DFT results

With r2SCAN+rVV10, we obtain for Li2NpTe3 (space group C2/m) a sizes of spin moments (with spin-orbit coupling, Np) of 3.11 μB.
Calculations on FePtO4 (space group I4_1md) with r2SCAN+U yield a sizes of spin moments (with spin-orbit coupling, Fe) of 3.90 μB, a sizes of spin moments (with spin-orbit coupling, Pt) of 0.26 μB and a net spin moment (with spin-orbit coupling) of 0.86 μB per formula unit.